First-principles data

Compound	Symmetry	Functional	Result
natroxalate (sodium ethanedioate)	-	HSE06 hybrid DFT	unit cell volume 192.5 Å³; number of atoms in the cell 16; volume per atom 12.03 Å³
α-Sr₂VO₄	I4/mmm	MACE-MPA-0 (machine-learned potential)	cell volume 192.4 Å³; number of atoms in the cell 14
Na3SeF	Pm-3m	GAM	volume of the unit cell 97.55 Å³; number of formula units Z 1
KDy2CuO4	P-3m1	r²SCAN+U	volume of the unit cell 125.2 Å³; number of atoms in the cell 8